Ba2TlO3F (space group P4/nmm), on the lattice of Ba2InO3F
functional: HSE06
calculated electronic band gap: 1.40 eV

C23H28NO3P (space group P1, no. 1)
functional: r2SCAN+rVV10 shifted to the HSE06 gap
E_onset (direct absorption, α = 1/μm): 4.46 eV
calculated absorption edge offset above Eg: 0.09 eV
E_onset (direct absorption, α = 10/μm): 4.46 eV
direct optical absorption coefficient α at λ = 589 nm: 0.00 per μm
ideal solar cell efficiency for a 0.5 μm thick absorber with direct absorption only: 0.0 %

Mn3InC (space group Pm-3m)
functional: r2SCAN
average linear TEC at T = 100 K: 5.9 ×10⁻⁶ K⁻¹
average linear TEC at T = 200 K: 9.0 ×10⁻⁶ K⁻¹
average linear TEC at T = 300 K: 10.3 ×10⁻⁶ K⁻¹
average linear TEC at T = 400 K: 10.9 ×10⁻⁶ K⁻¹
average linear TEC at T = 500 K: 11.2 ×10⁻⁶ K⁻¹
average linear TEC at T = 700 K: 11.5 ×10⁻⁶ K⁻¹

Pd2GeO6 (space group C2/m, no. 12), electron transport
functional: r2SCAN with spin–orbit coupling
absolute Seebeck coefficient S(T = 600 K) at doping level N = 1e+18 cm⁻³: -637 uV/K
absolute Seebeck coefficient S(T = 600 K) at doping level N = 1e+19 cm⁻³: -440 uV/K
absolute Seebeck coefficient S(T = 600 K) at doping level N = 1e+20 cm⁻³: -256 uV/K
absolute Seebeck coefficient S(T = 600 K) at doping level N = 1e+21 cm⁻³: -127 uV/K

LaMgAl (space group P-62m, no. 189)
functional: r2SCAN
density of states at the Fermi energy: 0.25 per eV per atom

Zr3In (space group Pm-3m, no. 221)
functional: r2SCAN
remark: without LO-TO splitting
highest optical phonon frequency at Γ: 181 cm⁻¹

ZnBe2Te3 (space group Cc, no. 9)
functional: r2SCAN
highest linear electro-optical (Pockels) coefficient: 1.32 pm/V
max. electro-optic FOM (n³r): 25.6 pm/V
highest n³r normalized by the relative permittivity in the field direction: 2.83 pm/V

C18H14N2 (space group Pc, no. 7)
functional: r2SCAN+rVV10
effective mass of electrons along the crystallographic c axis: 2.1 m_e
electron effective mass along [010]: 2.3 m_e

MgGa2O4 (space group R3m, no. 160)
functional: r2SCAN
bulk modulus B: 187 GPa
measured: MgGa2O4 (spinel, Fd-3m): bulk modulus 192 GPa (single crystal, 298 K, calculated from measured stiffnesses)

Ba4AuZn2 (space group Cmcm)
functional: r2SCAN
cell volume per atom: 42.9 Å³ per atom

V2MoAl (space group P42/mmc)
functional: SCAN+rVV10
density of states within about 0.2 eV of the Fermi energy: 1.189 states/eV per atom

ZrTaRu2Si2 (space group Pm, no. 6)
functional: r2SCAN
remark: metallic, and in good metals electrons carry most of the heat
B/G ratio: 2.12
longitudinal acoustic velocity: 6.24 km s⁻¹
shear wave velocity: 3.36 km s⁻¹
Debye sound velocity vD: 3.75 km s⁻¹
Debye temperature θD: 451 K
minimum lattice thermal conductivity κ_min: 1.2 W/m·K

Ta3SIBr6 (space group P3m1, no. 156)
functional: r2SCAN+rVV10 shifted to the HSE06 gap
static refractive index n(0): 2.61
high-frequency relative permittivity: 6.79
refractive index at 589 nm: 2.49
long-wavelength Δn: 0.328
589 nm birefringence: 0.567
E_onset (direct absorption, α = 1/μm): 1.58 eV

ordered PtCoSi0.75Ge0.25 (space group Pm, no. 6)
functional: PET-OMat-S (machine-learned potential)
Hill-averaged shear modulus GH: 50.41 GPa
Young's modulus (Voigt–Reuss–Hill average): 139.1 GPa
Poisson's ratio νH in the Hill approximation: 0.380
vL (polycrystal): 4.569 km s⁻¹
transverse elastic wave velocity in the polycrystal: 2.013 km s⁻¹
Debye temperature from elastic constants: 287.4 K

RhCo3Al4 (space group P4/mmm, no. 123)
functional: HSE06
calculated electronic band gap: 0.00 eV

Ag (100)/1L PtS2
functional: r2SCAN+rVV10
work of adhesion W_adh for rigid separation: 0.882 J/m^2
sheet-to-surface distance: 2.432 Å
work function Φ of the contact: 4.343 eV
change in vacuum level upon adsorption of the 2D material: 0.706 eV